At the GGA-PBEsol level, Ba (space group Im-3m) (+2.4% uniaxial strain along [111], other dimensions held) shows a basal-plane ρλ of 24.33 10⁻¹⁶ Ω m², an out-of-plane (c-axis) ρλ product of 22.96 10⁻¹⁶ Ω m², an E_strained − E_unstrained of 2.501 meV per atom and a σ (uniaxial, tension positive) of 0.556 GPa.

At the r²SCAN level, rock-salt hafnium nitride (space group Fm-3m) (+1% uniaxial strain along [001]) shows a basal-plane ρλ of 6.505 10⁻¹⁶ Ω m², an out-of-plane (c-axis) ρλ product of 6.764 10⁻¹⁶ Ω m², an E_strained − E_unstrained of 1.920 meV per atom and a σ (uniaxial, tension positive) of 5.321 GPa.